| compound | space group | system | functional | remark | formation energy [eV/atom] |
|---|---|---|---|---|---|
| Hf$_{3}$PAs | #63 | - | optPBE-vdW | - | -0.78 |
| Y$_{8}$SnSb$_{3}$Te$_{4}$ | #166 | - | r²SCAN+rVV10 | - | -1.48 |
| Cu$_{8}$Al | #139 | - | r2SCAN | - | -0.09 |
| Heusler Cu$_{2}$MnIn | - | - | BEEF-vdW, with its ensemble's spread | - | 0.04 |
| Al$_{2}$IrO$_{5}$ | #14 | - | r2SCAN | - | -2.40 |
| CuPd$_{2}$F$_{6}$ | #61 | - | r²SCAN+rVV10 | - | -1.56 |
| LaCuZnGe$_{2}$ | #119 | - | r2SCAN | - | -0.56 |
| ZrSn$_{2}$C$_{3}$ | #44 | - | PBEsol | - | 0.51 |
| Pb$_{2}$SnTi$_{3}$O$_{9}$ | #123 | - | r2SCAN | - | -2.51 |
| MgPd2Pt | P4/mmm | - | r2SCAN | - | -0.52 |
| ZrV$_{2}$N | #129 | - | PET-OMat-S (machine-learned potential) | - | -0.89 |
| Mn$_{2}$CrNpO$_{8}$ | #35 | - | r²SCAN+U | - | -2.37 |
| Ba$_{2}$Zn$_{4}$InAl$_{3}$ | #115 | - | r2SCAN | - | -0.28 |
| Y2GaAs | Cmcm | - | r²SCAN+rVV10 | - | -1.29 |
| BaInGeF | #156 | - | HSE06 | - | -1.62 |
| LaIr$_{2}$Zn$_{2}$ | #139 | - | r2SCAN | - | -0.45 |
| UNiGa | #189 | - | HSE06 | doubtful: it relaxed to a cell whose proportions differ from the given one's by over 8% | -0.64 |
| AcRuIrGe2 | I-4m2 | - | r2SCAN | - | -0.78 |
| CaNi4Ga3 | R-3m | - | r²SCAN-L | doubtful: it includes the strain energy of another functional's geometry | -0.34 |
| HfMoSi2C4 | P3m1 | - | HSE06 | - | 0.11 |
| tetragonal Zr$_{2}$Fe | - | no spin | r2SCAN | - | 0.05 |
| Ba$_{3}$O$_{2}$F | #71 | - | r2SCAN | - | -2.81 |
| MgPt2Sn2 | Pmmn | - | r²SCAN+rVV10 | - | -0.63 |
| MnIr$_{3}$Al$_{2}$ | #164 | - | r2SCAN | - | -0.87 |